Simulation summary

compound; symmetry; method; remark; result
1T-titanium ditelluride; -; rVV10; -; "volume of the unit cell 83.96 Å³; number of atoms in the cell 3"
Co-Pd compound CoPd; P-6m2; DFT (PBEsol); -; "unit-cell volume 25.55 Å³; number of formula units Z 1; volume per atom 12.77 Å³"
lithium palladium silicide Li2PdSi2; I4_1/amd; r2SCAN meta-GGA; -; "unit-cell volume 289.8 Å³; number of atoms in the cell 20; volume per atom 14.49 Å³"
Cd2SeTe; P-4m2; SCAN; -; "cell volume V 126.7 Å³; number of formula units Z 1; volume per atom 31.66 Å³"
Ag5SF2; Cm; r2SCAN meta-GGA; -; "unit-cell volume 262.7 Å³; number of atoms in the cell 16"
YScSi3; Pmmn; r2SCAN meta-GGA; -; "conventional cell volume (Z = 2) 194.5 Å³; volume per atom 19.45 Å³"
Sc3Ru2Sn; P4/mmm; r2SCAN meta-GGA; -; "unit-cell volume 109.2 Å³; number of atoms in the cell 6"
Cu-Zr compound CuZr; Cm; EAM (force field); doubtful: it relaxed to a cell whose proportions differ from the given one's by over 8%; "unit-cell volume (Z = 8) 291.0 Å³; volume per atom 18.18 Å³"
monoclinic B2S3; P21/c; HSE06 hybrid DFT; -; "volume of the conventional unit cell 998.8 Å³; number of atoms in the cell 40"
aluminum indium gallium nitride AlIn2GaN4; Cm; DFT (PBE); -; "unit cell volume 215.6 Å³; number of formula units Z 2"
ZnY6GeN8; P-42m; DFT (PBEsol); -; cell volume (16 atoms) 258.5 Å³
In2SbTe4; R-3m; rVV10; -; "unit-cell volume (hexagonal axes) 698.7 Å³; number of atoms in the cell 21"
strontium tantalum oxide SrTaO3; Imma; HSEsol; -; conventional cell volume (Z = 4) 254.8 Å³
Hf2Fe2IrRhAlIn; I212121; HSE06 hybrid DFT; -; "unit cell volume 484.8 Å³; number of formula units Z 4"
Ca2FeIrO6; P21/c; r2SCAN meta-GGA; -; "volume of the unit cell 226.2 Å³; number of formula units Z 2"
chalcopyrite cadmium germanium arsenide; -; DFT (PBEsol); -; "unit cell volume 399.8 Å³; number of formula units Z 4"
H4MnO2Cl2; C2/m; DFT (PBEsol); not the ground state; "cell volume 227.5 Å³; number of formula units Z 2"
rock-salt lead(II) telluride; Fm-3m; DFT (PBEsol); -; unit-cell volume (8 atoms) 267.4 Å³
chromium gallium oxide CrGa2O4; Fd-3m; DFT (PBE); not the ground state; "volume of the conventional unit cell 622.8 Å³; number of formula units Z 8"
Co-Pd-Pt-Fe compound Co2PdPtFe8; C2/m; r2SCAN meta-GGA; -; "volume of the unit cell 298.0 Å³; number of formula units Z 2"
bismuth copper oxyselenide; P4/nmm; vdW-DF-cx; -; "volume of the unit cell 136.3 Å³; number of atoms in the cell 8"
lithium orthotantalate; I4/mmm; DFT (PBEsol); -; "unit cell volume (16 atoms) 141.6 Å³; volume per atom 8.852 Å³"
Sr3As2P; P-62m; MACE-MPA-0 (machine-learned potential); -; "unit-cell volume 360.1 Å³; number of atoms in the cell 12"
GeBi2Se2Te2; R-3m; SevenNet-l3i5 (machine-learned potential); doubtful: it relaxed to a cell whose proportions differ from the given one's by over 8%; unit cell volume (hexagonal axes, Z = 3) 629.9 Å³
SrFeGe; P4/nmm; r2SCAN meta-GGA; -; "volume of the conventional unit cell 136.4 Å³; number of atoms in the cell 6"
Fe3CrO6; Cm; r2SCAN meta-GGA; -; unit cell volume (20 atoms) 215.6 Å³
PZT 50/50; I4/m; DFT (PBE); -; "cell volume 269.1 Å³; number of atoms in the cell 20; volume per atom 13.46 Å³"
HfO; P-62m; r2SCAN meta-GGA; -; "volume of the conventional unit cell (Z = 3) 74.64 Å³; volume per atom 12.44 Å³"
Mo2PrSi2C; P4/mmm; MACE-MPA-0 (machine-learned potential); -; "unit cell volume 98.62 Å³; number of formula units Z 1"
scandium gallium oxide ScGaO3; P6_3/mmc; MACE-MPA-0 (machine-learned potential); -; "cell volume V 113.7 Å³; number of atoms in the cell 10"
titanium molybdenum silicide Ti3MoSi4; Pmmm; PET-OMat-S (machine-learned potential); -; "cell volume (8 atoms) 117.1 Å³; volume per atom 14.64 Å³"
CdLaPS; R-3m; PET-MAD-S 1.6 (machine-learned potential); -; "volume of the conventional unit cell (hexagonal axes, Z = 6) 604.0 Å³; volume per atom 25.17 Å³"